Ti4ZnBi2 in I4/mcm by r²SCAN => principal EFG component V_zz at the Ti site 1.98 ×10²¹ V/m², Ti quadrupolar asymmetry parameter η_Q 0.30, magnitude of e²qQ/h at the Ti site 11.8 MHz, frequency of the uppermost Ti NQR line 2.51 MHz, principal EFG component V_zz at the Zn site 4.01 ×10²¹ V/m², Zn quadrupolar asymmetry parameter η_Q 0.00